| formula | space group | functional | result |
|---|---|---|---|
| Y2O2(CN2) | P-3m1 | r2SCAN meta-GGA | unit-cell volume (7 atoms) 97.37 Å³; volume per atom 13.91 Å³ |
| Mg$_{4}$IrPdGe$_{2}$ | P$\bar{6}$m2 | optB88-vdW | unit cell volume 142.1 Å³; number of atoms in the cell 8 |
| Cu$_{2}$HgSiSTe$_{2}$Se | Cm | PET-OMat-S (machine-learned potential) | unit cell volume (Z = 2) 401.3 Å³; volume per atom 25.08 Å³ |
| CsFe$_{3}$Te$_{3}$ | P$\bar{3}$ | r²SCAN+rVV10 | unit-cell volume (14 atoms) 388.1 Å³ |